- body-centered orthorhombic beryllium hydride, conduction electrons: HSE06 + spin-orbit coupling thermopower at 900 K for a doping level of 1e+18 cm⁻³ -625 μV/K, thermopower at 900 K for a doping level of 1e+19 cm⁻³ -428 μV/K, thermopower at 900 K for a doping level of 1e+20 cm⁻³ -241 μV/K, thermopower at 900 K for a doping level of 1e+21 cm⁻³ -119 μV/K